First-principles data

| Formula | Space group | Theory | Result | experiment |
|---|---|---|---|---|
| TiSbO3Cl | C2/m | r²SCAN+rVV10 shifted to the HSE06 gap | static index of refraction (electronic only) 2.35; high-frequency relative permittivity 5.51; n(589 nm) 2.49; double refraction at long wavelengths 0.281; birefringence at 589 nm 0.343; νd 11 | - |
| CdPuO2(TeO3)2 | C2/m | r²SCAN+rVV10 shifted to the HSE06 gap | static index of refraction (electronic only) 2.05; high-frequency relative permittivity 4.21; n(589 nm) 2.12; double refraction at long wavelengths 0.228; birefringence at 589 nm 0.230; νd 18 | - |
| Ag2Ga2TeS3 | C2 | r²SCAN shifted to the HSE06 gap | static index of refraction (electronic only) 2.59; high-frequency relative permittivity 6.69; n(589 nm) 2.89; double refraction at long wavelengths 0.090; birefringence at 589 nm 0.122; photon energy at which the direct absorption coefficient reaches 1 μm⁻¹ 2.06 eV | - |
| BaCu2GeS4 | I222 | r²SCAN shifted to the HSE06 gap | static index of refraction (electronic only) 2.38; high-frequency relative permittivity 5.68; n(589 nm) 2.54; double refraction at long wavelengths 0.105; birefringence at 589 nm 0.141; photon energy at which the direct absorption coefficient reaches 1 μm⁻¹ 2.68 eV | - |
| CH5N5O6PbS | P-1 | r²SCAN+rVV10 shifted to the HSE06 gap | static index of refraction (electronic only) 1.82; high-frequency relative permittivity 3.33; n(589 nm) 1.87; double refraction at long wavelengths 0.155; birefringence at 589 nm 0.166; νd 26 | - |
| Ta3SeIBr6 | P3m1 | r²SCAN+rVV10 shifted to the HSE06 gap | static index of refraction (electronic only) 2.62; high-frequency relative permittivity 6.85; n(589 nm) 2.48; double refraction at long wavelengths 0.306; birefringence at 589 nm 0.540; photon energy at which the direct absorption coefficient reaches 1 μm⁻¹ 1.52 eV | - |
| Ca2HgOsO6 | R3 | r²SCAN shifted to the HSE06 gap | static index of refraction (electronic only) 2.74; high-frequency relative permittivity 7.53; n(589 nm) 1.77; double refraction at long wavelengths 0.992; birefringence at 589 nm 0.838; photon energy at which the direct absorption coefficient reaches 1 μm⁻¹ 1.43 eV | - |
| α-La2S3 | - | r²SCAN+rVV10 shifted to the HSE06 gap | static index of refraction (electronic only) 2.61; high-frequency relative permittivity 6.80; n(589 nm) 2.87; double refraction at long wavelengths 0.031; birefringence at 589 nm 0.057; photon energy at which the direct absorption coefficient reaches 1 μm⁻¹ 2.22 eV | La2S3 (phase not stated): refractive index 2.85 (at 589 nm); La2S3 (γ, Th3P4-defect structure, I-43d): electronic permittivity 7 |
| Cs2GaVBr6 | Fm-3m | r²SCAN+U+rVV10 shifted to the HSE06 gap | static index of refraction (electronic only) 2.12; high-frequency relative permittivity 4.51; n(589 nm) 2.34; photon energy at which the direct absorption coefficient reaches 1 μm⁻¹ 2.76 eV; calculated absorption onset energy minus bandgap 1.05 eV; photon energy at which the direct absorption coefficient reaches 10 μm⁻¹ 2.88 eV | - |
| CrTiO4(SO4) | P1 | r²SCAN shifted to the HSE06 gap | static index of refraction (electronic only) 2.01; high-frequency relative permittivity 4.05; n(589 nm) 2.12; double refraction at long wavelengths 0.053; birefringence at 589 nm 0.071; νd 11 | - |
| Ba2P2O7 | P1 | r²SCAN shifted to the HSE06 gap | static index of refraction (electronic only) 1.67; high-frequency relative permittivity 2.77; n(589 nm) 1.68; double refraction at long wavelengths 0.038; birefringence at 589 nm 0.040; νd 71 | - |
| MgScInCl6 | P-31c | r²SCAN+rVV10 shifted to the HSE06 gap | static index of refraction (electronic only) 1.84; high-frequency relative permittivity 3.39; n(589 nm) 1.90; double refraction at long wavelengths 0.022; birefringence at 589 nm 0.030; νd 20 | - |
| La2ZnIrO6 | P21/c | r²SCAN shifted to the HSE06 gap | static index of refraction (electronic only) 2.50; high-frequency relative permittivity 6.24; n(589 nm) 1.67; double refraction at long wavelengths 0.144; birefringence at 589 nm 0.268; photon energy at which the direct absorption coefficient reaches 1 μm⁻¹ 1.47 eV | - |
| C9H7ClN2O2 | P-1 | r²SCAN+rVV10 shifted to the HSE06 gap | static index of refraction (electronic only) 1.88; high-frequency relative permittivity 3.53; n(589 nm) 2.05; double refraction at long wavelengths 0.448; birefringence at 589 nm 0.741; photon energy at which the direct absorption coefficient reaches 1 μm⁻¹ 2.55 eV | - |
| C10H24CoN2O16S2 | P-1 | r²SCAN+U+rVV10 shifted to the HSE06 gap | static index of refraction (electronic only) 1.68; high-frequency relative permittivity 2.82; n(589 nm) 1.71; double refraction at long wavelengths 0.283; birefringence at 589 nm 0.322; νd 29 | - |
| YSbO4 | I4_1/a | r²SCAN shifted to the HSE06 gap | static index of refraction (electronic only) 1.95; high-frequency relative permittivity 3.82; n(589 nm) 1.99; double refraction at long wavelengths 0.040; birefringence at 589 nm 0.042; νd 36 | - |